At the PBE+U level, F2 Fe1 (space group C2/m) shows a volume of the conventional unit cell of 231.1 Å³, a number of atoms in the cell of 18 and a volume per atom of 12.84 Å³.
According to PET-OMAD-S (machine-learned potential), β-TaNO has a volume of the conventional unit cell (Z = 4) of 126.9 Å³ and a volume per atom of 10.58 Å³.
According to r²SCAN, Co2 Cu1 Ge2 (space group Pmma) has a volume of the conventional unit cell of 125.9 Å³, a number of atoms in the cell of 10 and a volume per atom of 12.59 Å³.
According to r²SCAN, Ga1 Nb1 Ti3 (space group P21/m) has a volume of the conventional unit cell of 168.8 Å³ and a number of formula units Z of 2.
According to OFR2, AlB2-type CrB2 (space group P6/mmm) (remark: doubtful) has a volume of the conventional unit cell of 23.20 Å³ and a number of formula units Z of 1.
At the r2SCAN+U level, Ba2 Cu2 Gd2 O11 Ti2 (space group Pmc21) shows a volume of the conventional unit cell (Z = 2) of 479.9 Å³.
At the PET-MAD-S 1.6 (machine-learned potential) level, Cs2 S5 Sb2 Se1 Zn2 (space group Cm) shows a volume of the conventional unit cell (24 atoms) of 694.7 Å³.
According to r2SCAN+rVV10, B2 Mn1 Ta2 (space group P4/mbm) has a volume of the conventional unit cell (10 atoms) of 111.2 Å³.
At the HSE06 level, ordered Mg0.25Zn0.75S (space group C2/m) shows a volume of the conventional unit cell (16 atoms) of 266.9 Å³.
According to PET-MAD-S 1.6 (machine-learned potential), S (space group P3121) has a volume of the conventional unit cell (3 atoms) of 82.88 Å³.
According to r²SCAN, BaO (space group P4/nmm) has a volume of the conventional unit cell (Z = 2) of 82.00 Å³.
At the PBEsol level, Ag3 Cu2 In1 (space group P-6m2) shows a volume of the conventional unit cell of 95.63 Å³ and a number of atoms in the cell of 6.